{"compound": "ScPd2InGa2", "space_group": "P-3m1", "method": "GGA-PBEsol", "conventional cell volume [Å³]": 101.1, "number of atoms in the cell": 6}
{"compound": "Cs3K2AuBi2", "space_group": "C2/m, monoclinic", "method": "PET-MAD-S 1.6 (machine-learned potential)", "conventional cell volume (16 atoms) [Å³]": 680.5}
{"compound": "BaB2PbO6", "space_group": "R-3", "method": "r2SCAN+D3(BJ)", "conventional cell volume (hexagonal axes) [Å³]": 408.9, "number of atoms in the cell": 30}
{"compound": "LiIn3P2Se2", "space_group": "P-4m2", "method": "OFR2", "conventional cell volume (8 atoms) [Å³]": 203.9}